Computed values

[DFT-LDA] mercury zinc telluride Hg3Zn4Te7 in No. 160, R3m configuration, 29% heteroatomic pairs (remark: doubtful: it includes the strain energy of another functional's geometry): relative energy taking the R3m atomic ordering with 43% unlike-species pairs as zero = 0.638 meV atom⁻¹
[PET-MAD-S 1.6 (machine-learned potential)] Ta2Nb2SiC2 in R3m, R3m order with 21% unlike pairs: relative energy taking the R3m atomic ordering with 43% unlike-species pairs as zero = -12.62 meV atom⁻¹